{"compound": "Mg3TeO6", "space_group": "R3", "system": "carriers: electrons", "method": "PBEsol, with HSE06's band energies", "electron mobility along the highest-mobility axis (full matrix elements) [cm²/(V s)]": 130, "electron mobility perpendicular to the c axis in a tetragonal, trigonal or hexagonal crystal [cm²/(V s)]": 130, "electron mobility along the c axis of a tetragonal, trigonal or hexagonal crystal [cm²/(V s)]": 120, "electron mobility weighted by the density-of-states effective mass to the power 3/2 [cm²/(V s)]": 39, "electron transport relaxation time τ_e [fs]": 34, "magnitude of the thermoelectric power α for electron doping of 10¹⁸ cm⁻³ within that model [uV/K]": 340}